Calculated properties

| formula | symmetry | functional | result |
|---|---|---|---|
| monoclinic Zn3SSeTe | Cm | PET-OMat-S (machine-learned potential) | conventional cell volume 290.9 Å³; number of atoms in the cell 12 |
| orthorhombic Ba2MgP2 | Cmc21 | vdW-DF3-opt2 | cell volume (Z = 4) 601.5 Å³ |
| monoclinic PbMn2I8 | C2/m | r2SCAN+U+rVV10 | cell volume (22 atoms) 983.4 Å³ |
| tetragonal SiGeC2 | P4/mmm | RPBE | conventional cell volume 38.68 Å³; number of formula units Z 1 |
| tetragonal TaNbPdNi | P4mm | AM05 | unit cell volume (Z = 1) 60.37 Å³ |
| monoclinic Cd4Zn3HgSe8 | Cm | PBE | cell volume V 875.4 Å³; number of atoms in the cell 32; volume per atom 27.36 Å³ |
| cubic V3PtN | Pm-3m | SevenNet-0 (machine-learned potential) | conventional cell volume (Z = 1) 62.68 Å³ |
| Y2Mg4C3Se | P63/mmc | r2SCAN | unit-cell volume (Z = 2) 321.4 Å³ |
| SnGe | F-43m | PBEsol | unit cell volume 228.0 Å³; number of formula units Z 4 |
| tetragonal WS3 | P-421m | PBE+D3(BJ) | unit-cell volume (Z = 4) 479.1 Å³; volume per atom 29.94 Å³ |
| orthorhombic Cs2RuONI5 | Pnma | r2SCAN+rVV10 | cell volume 1444 Å³; number of atoms in the cell 40; volume per atom 36.09 Å³ |
| rhombohedral Al4C2Ge | R3m | PBE | unit cell volume (hexagonal axes) 308.5 Å³; number of formula units Z 3 |